Formula & Space group & Method & Average bond length from Mn to its 14 closest atoms [angstrom] & Average bond length from Cr to its 14 closest atoms [angstrom] \\
\hline
Mn2CrCo6Ge3 & C2/m & PBEsol & 2.627 & 2.626 \\